Calculated properties

MnCo2Pt8 (space group C2/m) / r²SCAN / shear modulus 82.4 GPa / Young's modulus 220 GPa / Poisson ratio 0.34 / density 17.9 g/cm³ / hydrostatic bulk modulus 225 GPa / universal anisotropy index 0.76
MgIn2GeN4 (space group I-42m, tetragonal) / r²SCAN / shear modulus 69.7 GPa / Young's modulus 181 GPa / Poisson ratio 0.30 / density 5.84 g/cm³ / hydrostatic bulk modulus 149 GPa / universal anisotropy index 1.3
InAs (space group P4/nmm, tetragonal) / r2SCAN+rVV10 / shear modulus 19 GPa / Young's modulus 51 GPa [observed: InAs (F-43m): shear modulus 28 GPa, Young's modulus 74 GPa]
Hf3TaB4 (space group Pm, monoclinic) / r²SCAN / shear modulus 187 GPa / Young's modulus 439 GPa / Poisson ratio 0.17 / density 12.7 g/cm³ / hydrostatic bulk modulus 222 GPa / universal anisotropy index 0.13
Zr2Zn2C (space group R-3m) / r²SCAN / shear modulus 55.9 GPa / Young's modulus 141 GPa / Poisson ratio 0.26 / density 6.53 g/cm³ / hydrostatic bulk modulus 91.7 GPa / universal anisotropy index 2.3
MnFeBO4 (space group Pnma) / r2SCAN+U / shear modulus 77 GPa / Young's modulus 199 GPa
Co8Zn (space group I4/mmm, tetragonal) / r²SCAN / shear modulus 89.8 GPa / Young's modulus 234 GPa / Poisson ratio 0.30 / density 8.96 g/cm³ / hydrostatic bulk modulus 197 GPa / universal anisotropy index 1.9
Fe2InO4 (space group C2/m) / r²SCAN / shear modulus 55 GPa / Young's modulus 148 GPa
ordered Fe2Ga0.5Al2.5 (space group Pmmm, orthorhombic) / r²SCAN / shear modulus 74.9 GPa / Young's modulus 184 GPa / Poisson ratio 0.23 / density 5.49 g/cm³ / hydrostatic bulk modulus 110 GPa / universal anisotropy index 1.8
La5Y3Te8 (space group R-3m) / r2SCAN+rVV10 / shear modulus 24.1 GPa / Young's modulus 64.0 GPa / Poisson ratio 0.33 / density 6.45 g/cm³ / hydrostatic bulk modulus 63.3 GPa / universal anisotropy index 7.6
Re9Al8Si10 (space group P4/nmm, tetragonal) / r²SCAN / shear modulus 172 GPa / Young's modulus 411 GPa
RbFeS2 (space group C2/c, monoclinic) / r2SCAN+rVV10 / shear modulus 10.6 GPa / Young's modulus 27.4 GPa / Poisson ratio 0.30 / density 3.27 g/cm³ / hydrostatic bulk modulus 21.1 GPa / universal anisotropy index 4.4 [observed: density 3.21 g/cm³ (X-ray density, X-ray diffraction)]
ScFe2Ga (space group I4/mmm, tetragonal) / r²SCAN / shear modulus 47 GPa / Young's modulus 122 GPa
Ta2CoIr5 (space group Amm2, orthorhombic) / r²SCAN / shear modulus 176 GPa / Young's modulus 446 GPa / Poisson ratio 0.27 / density 19.8 g/cm³ / hydrostatic bulk modulus 320 GPa / universal anisotropy index 0.11
SrPdZn2Al (space group Imm2, orthorhombic) / r²SCAN / shear modulus 22.7 GPa / Young's modulus 61.1 GPa / Poisson ratio 0.35 / density 5.79 g/cm³ / hydrostatic bulk modulus 66.1 GPa / universal anisotropy index 1.0
Cr2SbO6 (space group P42/mnm) / r2SCAN+U / shear modulus 114 GPa / Young's modulus 293 GPa
arcanite (K2SO4) / r²SCAN / shear modulus 19 GPa / Young's modulus 47 GPa [observed: shear modulus 17.4 GPa, Young's modulus 44.1 GPa]
MgRh2In (space group P4/mmm, tetragonal) / r²SCAN / shear modulus 79.5 GPa / Young's modulus 204 GPa / Poisson ratio 0.28 / density 9.18 g/cm³ / hydrostatic bulk modulus 154 GPa / universal anisotropy index 0.25
Ta4SnB3 (space group P63/mmc) / r²SCAN / shear modulus 129 GPa / Young's modulus 321 GPa / Poisson ratio 0.25 / density 12.9 g/cm³ / hydrostatic bulk modulus 210 GPa / universal anisotropy index 0.17
Zr6GaC4 (space group Cmcm, orthorhombic) / r²SCAN / shear modulus 122 GPa / Young's modulus 297 GPa / Poisson ratio 0.22 / density 6.59 g/cm³ / hydrostatic bulk modulus 175 GPa / universal anisotropy index 0.10
Ba3Sr3As4P2 (space group P-62m, hexagonal) / r2SCAN+rVV10 / shear modulus 23.0 GPa / Young's modulus 58.4 GPa / Poisson ratio 0.27 / density 4.44 g/cm³ / hydrostatic bulk modulus 42.4 GPa / universal anisotropy index 0.16
Y2AuSi2 (space group C2/m, monoclinic) / r²SCAN / shear modulus 58.6 GPa / Young's modulus 147 GPa / Poisson ratio 0.26 / density 6.97 g/cm³ / hydrostatic bulk modulus 98.9 GPa / universal anisotropy index 0.26
Pd9In2Ga (space group P4/mmm, tetragonal) / r²SCAN / shear modulus 37.3 GPa / Young's modulus 104 GPa / Poisson ratio 0.40 / density 11.2 g/cm³ / hydrostatic bulk modulus 165 GPa / universal anisotropy index 3.7
orthorhombic LaYO3 / r²SCAN / shear modulus 65.1 GPa / Young's modulus 170 GPa / Poisson ratio 0.30 / density 6.00 g/cm³ / hydrostatic bulk modulus 143 GPa / universal anisotropy index 0.11